Ba2PbO3 (P-1) | r²SCAN | root-mean-square displacement of Ba along one axis at 0 K 0.039 Å | root-mean-square displacement of Pb along one axis at 0 K 0.035 Å | root-mean-square displacement of O along one axis at 0 K 0.069 Å
Sc4NiRu2In (R-3m, #166) | r²SCAN | mean Sc Bader volume 10.8 Å³ | mean Ni Bader volume 19.8 Å³ | mean Ru Bader volume 26.4 Å³ | mean In Bader volume 24.0 Å³
NiIn3Sn (C2/m) | r²SCAN | interband contribution to ε2 at 3 eV 14 | interband contribution to ε2 at 5 eV 3.8
CaCu2In3 (Cmcm, #63) | r²SCAN | spectral width of the hyperbolic regime 0.00 eV | interband ε2 averaged over 800–2500 nm 39
Sr5Al6 (P-6m2, #187) | r²SCAN | mean Sr Bader volume 22.7 Å³ | mean Al Bader volume 34.2 Å³
ZnCoAs2O7 (P21/c) | HSE | largest sphere-integrated Co moment magnitude 2.58 μB
MoO3(100) on a Bi2MoO6(100) substrate | r2SCAN+rVV10 with HSE06 band edges | valence band offset of the film with respect to the substrate -2.02 eV | conduction band offset of the film with respect to the substrate -1.86 eV
glassy HfLaBaOx (Hf:La:Ba = 77:18:5) | r2SCAN+rVV10 (remark: a learned potential made the glass; this method failed its lab check; its conductivities tend to be low) | Allen-Feldman thermal conductivity at 300 K 0.744 W/m·K | thermal diffusivity (300 K) 0.315 mm²/s